{"compound": "B2 GdZn", "method": "DFT-r2SCAN", "shear modulus μ [GPa]": 32.3, "elastic modulus (E) [GPa]": 82.4, "transverse contraction ratio": 0.28, "mass per unit volume [g/cc]": 8.03, "bulk modulus (K) [GPa]": 61.6, "universal elastic anisotropy (AU)": 0.75, "experiment": "density = 7.923 g/cm³ (CsCl type, powder, 302 K, X-ray diffraction)"}
{"compound": "Y₄PSeS₂", "space_group": "P2/m", "method": "DFT-r2SCAN", "ε2 at 0.5 eV excluding the intraband (Drude) term": 22, "ε2 at 0.75 eV excluding the intraband (Drude) term": 14, "ε2 at 1 eV excluding the intraband (Drude) term": 17, "ε2 at 1.25 eV excluding the intraband (Drude) term": 7.4, "ε2 at 1.5 eV excluding the intraband (Drude) term": 4.0, "ε2 at 2 eV excluding the intraband (Drude) term": 1.9}
{"compound": "Mg₂Pt₄B", "space_group": "Cmmm", "method": "DFT-r2SCAN", "cell volume per atom [Å3/atom]": 14.9}
{"compound": "Zr₃Pd₁₂In", "space_group": "P4/mmm", "method": "DFT-r2SCAN", "11 component of the elastic stiffness tensor in Voigt notation [GPa]": 263, "12 component of the elastic stiffness tensor in Voigt notation [GPa]": 137, "13 component of the elastic stiffness tensor in Voigt notation [GPa]": 137, "33 component of the elastic stiffness tensor in Voigt notation [GPa]": 257, "44 component of the elastic stiffness tensor in Voigt notation [GPa]": 96.5, "66 component of the elastic stiffness tensor in Voigt notation [GPa]": 99.1}
{"compound": "Ga(OH)₃", "space_group": "R-3", "method": "DFT-r2SCAN", "1s-projected electron count per H site in the occupied bands": 0.3, "VBM-referenced center of mass of the occupied H 1s partial DOS [eV]": -5.06}
{"compound": "NbW₂MoSe₈", "space_group": "P3m1", "method": "DFT-HSE06", "calculated Eg [eV]": 0.00}
{"compound": "Mn₂RuPd₆", "space_group": "Fmmm", "method": "DFT-PBEsol", "remark": "doubtful", "mass per unit volume [g/cc]": 11.10, "average nearest-neighbour interatomic distance [angstrom]": 2.623, "lattice parameter along the a axis [angstrom]": 3.856, "unit-cell parameter b [angstrom]": 11.32, "c lattice constant [angstrom]": 11.64, "mean bond length between the Ru site and its 12 nearest neighbours [angstrom]": 2.664}
{"compound": "ZnSc2O4", "space_group": "Fd-3m", "method": "DFT-r2SCAN", "zinc electric field gradient (Vzz) [×10²¹ V/m²]": 0.00, "scandium electric field gradient (Vzz) [×10²¹ V/m²]": -0.73, "η of the EFG at Sc": 0.00, "size of the Sc NMR quadrupolar coupling CQ [MHz]": 3.90, "Sc NQR frequency ν_NQR (highest line) [MHz]": 0.836, "oxygen electric field gradient (Vzz) [×10²¹ V/m²]": 4.42}
{"compound": "Au4InAl", "space_group": "P21/m", "method": "DFT-r2SCAN", "cell volume per atom [Å3/atom]": 18.4}
{"compound": "AcOCl (001) (P4/nmm)/CdZnTe₂ (001) (P-4m2) [zincblende (100)] interface", "method": "r2SCAN+rVV10 with HSE06 band edges", "valence band discontinuity ΔEv (positive if higher in the film) [eV]": -2.86, "conduction band discontinuity ΔEc (positive if higher in the film) [eV]": 1.30}
{"compound": "Hf₄CoP", "space_group": "P4/mcc", "method": "DFT-r2SCAN", "ħω_p [eV]": 2.81, "r.m.s. Fermi speed [×10⁵ m/s]": 2.47, "λ × ρ0 [×10⁻¹⁶ Ω m²]": 18.8, "minimum plasma frequency [eV]": 2.23, "plasma frequency along the direction where it is highest [eV]": 3.69, "figure of merit ρλ along the optimal transport axis [×10⁻¹⁶ Ω m²]": 13.0}
{"compound": "V₆CrAl₂", "space_group": "P-3m1", "method": "DFT-r2SCAN", "total magnetic moment per atom [μB/atom]": 0.00}